| crystal | symmetry | functional | remark | result | measured |
|---|---|---|---|---|---|
| RbK2YI6 | R3 | r2SCAN+rVV10 | - | energy above hull (E_hull) 40 meV/atom; atomisation energy per atom 3.22 eV per atom; density ρ 3.55 g/cc; ΔHf (incl. SOC) -1.628 eV per atom | - |
| Tl5In3Se8 | P-42m | r2SCAN+rVV10 | - | energy above hull (E_hull) 1 meV/atom; atomisation energy per atom 3.17 eV per atom; density ρ 7.42 g/cc; ΔHf (incl. SOC) -0.552 eV per atom | - |
| Rb2Zn3PtF12 | R-3m | DFT (r2SCAN) | - | energy above hull (E_hull) 55 meV/atom; atomisation energy per atom 3.67 eV per atom; density ρ 4.59 g/cc; ΔHf (incl. SOC) -2.444 eV per atom | - |
| LiCm2RuO6 | P21/c | DFT (r2SCAN) | - | energy above hull (E_hull) 0.0 meV/atom; atomisation energy per atom 5.84 eV per atom; density ρ 9.81 g/cc; total moment μ_tot 11 μB per formula unit; ΔHf (incl. SOC) -2.581 eV per atom | - |
| LiHgNpO5 | C2/c | DFT (r2SCAN) | - | energy above hull (E_hull) 34 meV/atom; atomisation energy per atom 4.61 eV per atom; density ρ 7.34 g/cc; ΔHf (incl. SOC) -2.074 eV per atom | - |
| BaWN3 | P1 | DFT (r2SCAN) | - | energy above hull (E_hull) 45 meV/atom; atomisation energy per atom 5.66 eV per atom; density ρ 7.74 g/cc; ΔHf (incl. SOC) -0.773 eV per atom | - |
| C10H8Br2N2Zn | C2/c | r2SCAN+rVV10 | - | energy above hull (E_hull) 196 meV/atom; atomisation energy per atom 4.93 eV per atom; density ρ 2.20 g/cc | - |
| BaLaInS4 | P21/m | r2SCAN+rVV10 | - | energy above hull (E_hull) 88 meV/atom; atomisation energy per atom 4.92 eV per atom; density ρ 4.49 g/cc | - |
| Cs2AgI3 | Pnma | r2SCAN+rVV10 | - | energy above hull (E_hull) 0.0 meV/atom; atomisation energy per atom 2.81 eV per atom; density ρ 4.62 g/cc; ΔHf (incl. SOC) -1.284 eV per atom | - |
| C20H17F5N2O2 | P1 | r2SCAN+rVV10 | - | energy above hull (E_hull) 336 meV/atom; atomisation energy per atom 4.95 eV per atom; density ρ 1.60 g/cc | - |
| BaCeBr6 | Cc | r2SCAN+rVV10 | - | energy above hull (E_hull) 52 meV/atom; atomisation energy per atom 3.94 eV per atom; density ρ 4.19 g/cc | - |
| Rb4Mn3Cl10 | I4/mmm | r2SCAN+U+rVV10 | - | energy above hull (E_hull) 0.0 meV/atom; density ρ 3.13 g/cc | - |
| WTe2 | R3m | r2SCAN+rVV10 | - | energy above hull (E_hull) 35 meV/atom; atomisation energy per atom 4.55 eV per atom; density ρ 9.38 g/cc; ΔHf (incl. SOC) -0.049 eV per atom | WTe2 (Pmn21): formation enthalpy -38 kJ/mol (single crystal, 298.15 K, fluorine combustion calorimetry); WTe2 (orthorhombic, Pmn21): density 9.43 g/cm³ (298 K) |
| Na3LaTi2Nb2O12 | C2 | DFT (r2SCAN) | - | energy above hull (E_hull) 16 meV/atom; atomisation energy per atom 6.20 eV per atom; density ρ 4.76 g/cc | - |
| MnAlW2O8 | Pc | r2SCAN+U | - | energy above hull (E_hull) 66 meV/atom; density ρ 7.47 g/cc | - |
| K2CuSnCl5 | Cmc21 | r2SCAN+rVV10 | - | energy above hull (E_hull) 48 meV/atom; atomisation energy per atom 3.35 eV per atom; density ρ 3.17 g/cc; ΔHf (incl. SOC) -1.564 eV per atom | - |
| Tl3La2US6 | C2/m | r2SCAN+rVV10 | - | energy above hull (E_hull) 58 meV/atom; atomisation energy per atom 4.93 eV per atom; density ρ 6.46 g/cc; ΔHf (incl. SOC) -1.551 eV per atom | - |
| Li4PdP2S8 | P-1 | DFT (r2SCAN) | - | energy above hull (E_hull) 24 meV/atom; atomisation energy per atom 3.59 eV per atom; density ρ 2.41 g/cc | - |
| K3La2AcTe6 | C2/m | r2SCAN+rVV10 | - | energy above hull (E_hull) 2 meV/atom; atomisation energy per atom 4.26 eV per atom; density ρ 4.90 g/cc; ΔHf (incl. SOC) -1.742 eV per atom | - |
| TlLa2Cl7 | C2/m | r2SCAN+rVV10 | - | energy above hull (E_hull) 110 meV/atom; atomisation energy per atom 4.44 eV per atom; density ρ 3.62 g/cc; ΔHf (incl. SOC) -2.421 eV per atom | - |
| LiSCN | Pnma | DFT (r2SCAN) | - | energy above hull (E_hull) 122 meV/atom; atomisation energy per atom 4.68 eV per atom; density ρ 1.79 g/cc | - |
| InGaCl3 | P21/c | r2SCAN+rVV10 | - | energy above hull (E_hull) 7 meV/atom; atomisation energy per atom 3.10 eV per atom; density ρ 3.34 g/cc | - |
| Li2PmCoH8 | P-3m1 | DFT (r2SCAN) | 4f levels left out | energy above hull (E_hull) 0.0 meV/atom; density ρ 3.87 g/cc | - |
| Na2UBr6 | P-3m1 | r2SCAN+U | - | energy above hull (E_hull) 10 meV/atom; density ρ 4.26 g/cc | - |